Simulation summary

[BLYP] AlB2N2P [P3m1]: cell volume (6 atoms) = 59.10 Å³, volume per atom = 9.849 Å³
[rev-vdW-DF2] AgC2S2O6F6 [P-1]: cell volume = 230.5 Å³, number of atoms in the cell = 17
[N12] Hf₅Ti₂N₃ (hafnium titanium nitride) [R3̄m]: cell volume (hexagonal axes) = 443.6 Å³, number of atoms in the cell = 30
[MS2] ScAl₂N₃ (scandium aluminum nitride) [P3m1]: cell volume = 70.53 Å³, number of formula units Z = 1
[DFT-PBEsol] hcp hafnium metal [P6₃/mmc]: cell volume = 43.20 Å³, number of atoms in the cell = 2
[DFT-r2SCAN] Sr2Nb2O7 [C2/m]: cell volume (22 atoms) = 393.7 Å³, volume per atom = 17.89 Å³
[DFT (LDA)] magnesium metasilicate perovskite: cell volume (Z = 4) = 159.9 Å³, volume per atom = 7.997 Å³
[PET-MAD-S 1.6 (machine-learned potential)] AlBNSb [P3m1]: cell volume = 179.8 Å³, number of atoms in the cell = 12
[DFT-PBEsol] intermetallic GdPdAl [Pnma]: cell volume = 235.5 Å³, number of atoms in the cell = 12, volume per atom = 19.62 Å³
[DFT-r2SCAN] ordered Mg₀.₂₅Cd₀.₅Hg₀.₂₅S [P3m1]: cell volume = 199.1 Å³, number of atoms in the cell = 8
[SevenNet-l3i5 (machine-learned potential)] KLaHf₂O₆ (potassium lanthanum hafnium oxide) [Fm3̄m]: cell volume = 563.7 Å³, number of formula units Z = 4, volume per atom = 14.09 Å³
[r2SCAN+rVV10] α-elemental chromium: cell volume = 22.30 Å³, number of atoms in the cell = 2
[OFR2] rock-salt strontium monotelluride: cell volume = 290.3 Å³, number of atoms in the cell = 8, volume per atom = 36.29 Å³
[optB88-vdW] D024 HfPd₃ [P6₃/mmc]: cell volume (Z = 4) = 256.8 Å³, volume per atom = 16.05 Å³
[r2SCAN+rVV10] Ni₃Al (trinickel aluminide) [I4/mmm]: cell volume = 87.26 Å³, number of formula units Z = 2
[DFT-r2SCAN] ordered Ba₀.₅Sr₀.₅B₂C₂ [I422]: cell volume = 253.4 Å³, number of atoms in the cell = 20